The 193Ir Mössbauer spectrum of monoclinic Ca₃Ir₂Si₄ (No. 12) was studied in r²SCAN, where its Ir IS vs. Ir metal equals 0.45 mm/s.
Within r²SCAN, the 193Ir Mössbauer spectrum of cubic Fr₂RbIrF₆ (No. 225) is found to have an Ir IS vs. Ir metal of -3.07 mm/s and a ΔEQ(Ir) of 0.00 mm/s.
Within r²SCAN, the 193Ir Mössbauer spectrum of monoclinic Fe₂Ni₆Ir (No. 12) is found to have an Ir IS vs. Ir metal of 0.82 mm/s.
Within r²SCAN, the 193Ir Mössbauer spectrum of tetragonal Ir₂CrGa (No. 123) is found to have an Ir IS vs. Ir metal of 0.14 mm/s.